Simulation summary

hybrid DFT (HSE06) run on TlUSeS2 (Pmmn) finished: computed smallest valence-to-conduction band separation at the same k-point = 0.53 eV
HSE06 + SOC run on SiGe (Ge content 50%)/Si, strained to Si₀.₅Ge₀.₅ (001) finished: Ec(Si) - Ec(Si₀.₅Ge₀.₅) = -0.440 eV, Ev(Si₀.₅Ge₀.₅) - Ev(Si) = 0.264 eV, computed bandgap of Si₀.₅Ge₀.₅ = 0.968 eV, computed bandgap of Si = 0.793 eV [experimental value: the interface of Si with Si0.5Ge0.5: conduction band offset 30 meV, or 0.03 eV (Si0.5Ge0.5's edge is the higher, film, strained, on unstrained Si (y = 0), error 60 meV, in situ x-ray photoemission), valence band offset 240 meV (Si0.5Ge0.5's edge is the higher, film, strained, on Si0.75Ge0.25 buffer, error 60 meV, in situ x-ray photoemission)]
r²SCAN shifted to the HSE06 gap run on NaLi₃N₄H₈ (I4̄, #82) finished: n⊥c (λ = 589 nm) = 1.57, refractive index along the c axis at 589 nm = 1.59
DFT (r2SCAN) run on LiCuHgPbTe4 (I-4) finished: cell volume per atom = 32.5 Å^3/atom
DFT (r2SCAN) run on Ga₄PdCo₃ (Pmmm, #47) finished: minimum Co–Ga interatomic distance = 2.43 Å, minimum Pd–Ga interatomic distance = 2.54 Å
r²SCAN+rVV10 with HSE06 band edges run on ZnCdMg₂Se₄ (I4̄2m, #121), N replacing Se (N_Se), defect formation energy minimized over growth conditions finished: formation energy (EF = Eg/2) = 2.22 eV
MACE-MPA-0 (machine-learned potential) run on AlGaVTi (Pmmm, #47) finished: minimum optical phonon frequency ω_min at the Γ point (imaginary modes negative) = 165.5 cm⁻¹
DFT (r2SCAN) run on Ba3Sc2TeO9 (P63mc), at 300 K finished: 50% thermal conductivity accumulation frequency = 60 cm⁻¹, 90% thermal conductivity accumulation frequency = 287 cm⁻¹
r²SCAN+rVV10 shifted to the HSE06 gap run on Ba5Al2Se8 (Cmce) finished: long-wavelength refractive index = 2.32, high-frequency relative permittivity = 5.37, refractive index at 589 nm = 2.44, long-wavelength birefringence = 0.024, Δn at 589 nm = 0.032, νd = 15
hybrid DFT (HSE06) run on AgNiC₂O₆ (C2/c, #15) finished: computed Eg = 1.76 eV
hybrid DFT (HSE06) run on Ca₃CoC₃N₃ (P6₃/m, #176) finished: computed smallest valence-to-conduction band separation at the same k-point = 2.01 eV, computed electronic band gap Eg with SOC included = 1.68 eV
r²SCAN+rVV10 run on MgAl₂O₄(100)/cubic PbTiO₃(100) junction finished: smallest cross-interface atomic separation = 1.77 Å